At the DD-r2SCANH level, neutral antisite Be on the Zn sublattice in Zn2BeMgO4 (I-42m) (40 atoms/cell) shows a theoretical widest gap near the Fermi level of 5.257 eV and a theoretical gap between filled and empty levels of 5.257 eV.
According to r2SCAN+SOC, holes in CH3CsN2O (P212121) (remark: The holes are so heavy that they may hop rather than move in bands, which the calculation assumes) has a Seebeck coefficient at 300 K (doping 1e+18 per cm³) of 700 μV/K, a Seebeck coefficient at 300 K (doping 1e+19 per cm³) of 502 μV/K, a Seebeck coefficient at 300 K (doping 1e+20 per cm³) of 307 μV/K and a Seebeck coefficient at 300 K (doping 1e+21 per cm³) of 135 μV/K.
According to HSE06 hybrid DFT, the (100) surface of barium thioaluminate (P4/nbm) (7.7 Å slab) has a surface ionization energy of 7.02 eV.
At the r2SCAN+rVV10 level, C13H13NO2S (P-1) shows an electrons per atom (filled shells, C 2p) of 2.7, a band centre from the valence band top (filled shells, C 2p) of -5.60 eV, an electrons per atom (filled shells, H 1s) of 0.7, a band centre from the valence band top (filled shells, H 1s) of -5.82 eV, an electrons per atom (filled shells, O 2p) of 4.5 and a band centre from the valence band top (filled shells, O 2p) of -4.54 eV.
At the HSE06 hybrid DFT level, Ni(VO)2(PO4)2 (P21/c) shows an electronic permittivity of 3.66, a refractive index of 1.91, a birefringence of 0.159, a reflectance below the gap of 0.098 and an electronic polarisability of 18.9 Å³ per formula unit.
According to r2SCAN+rVV10 with HSE06 band edges, Te on Hg's site in HgZn2Te3 (Cc) has a transition level above valence band (-1/-2) of 1.15 eV and a transition level below conduction band (-1/-2) of 0.29 eV.
At the r2SCAN meta-GGA level, Ni6Ti5Mg (C2/m) shows a density of states within about 0.4 eV of the Fermi level of 0.929 states/eV per atom.
At the r2SCAN meta-GGA level, the (10-10) surface of CsSbP2O8 (P-3) (terminated by O (out of PO2) over PO (out of PO2) and O, from the bulk band edges) shows a surface electron affinity of 4.31 eV.
At the r2SCAN meta-GGA level, Hf4BN (Cmmm) shows a density of states within about 0.2 eV of the Fermi level of 0.497 states/eV per atom, a Drude plasma energy (mean over directions) of 3.750 eV and a resistivity times mean free path, ρλ (mean over directions) of 15.20 10⁻¹⁶ Ω m².
According to r2SCAN meta-GGA, Rh6VZr (P4/mmm) has a states at the Fermi level per eV per atom of its element (Zr 4d) of 0.23, a states at the Fermi level per eV per atom of its element (V 3d) of 0.63 and a states at the Fermi level per eV per atom of its element (Rh 4d) of 0.56.
At the r2SCAN meta-GGA level, ThGe2 (Cmmm) shows a unscreened plasma energy of free electrons of 3.37 eV, a least unscreened plasma energy over polarisations of 1.90 eV, a lowest plasmon of 15.51 eV, a sunlight absorbed by an opaque piece of 43 %, a daylight through a 10 nm film of 24 % and a width of hyperbolic range of 0.00 eV.
According to r2SCAN+rVV10 with HSE06 band edges, the YPO4(100)/ScVO4(100) heterointerface has a valence offset (film less substrate) of -0.298 eV and a conduction offset (film less substrate) of 3.43 eV.